Computed values

Calculations on orthorhombic Si2CN4(100)/trigonal SrMg2Sb2(0001) with r2SCAN+rVV10 yield a work of interfacial separation of 1.07 J/m2, a shortest nearest-neighbour distance across the interface of 1.97 Å and an interface dipole potential of 1.36 eV. Calculations on La2EuS4 (I-42d) with r²SCAN yield a 3p-projected electron count per S site in the occupied bands of 4.6 and a VBM-referenced center of mass of the occupied S 3p partial DOS of -3.75 eV. Calculations on SrSnS2 (P4/mmm) with r2SCAN+rVV10 yield a K/μ of 1.88, a longitudinal wave speed c_L of 4.76 km s⁻¹, a transverse speed of sound of 2.66 km s⁻¹, a Debye-averaged speed of sound of 2.96 km s⁻¹, a θ_D of 299 K and a lower limit of lattice thermal conductivity of 0.64 W/m-K. With r²SCAN, we obtain for PdAu2Zn2 (R-3m) an elastic shear modulus of 32.6 GPa, a Young's modulus of 90.7 GPa, a Poisson's ratio of 0.39, a density of 13.6 g/cm³, a bulk modulus (K) of 138 GPa and a universal anisotropic index of 5.3.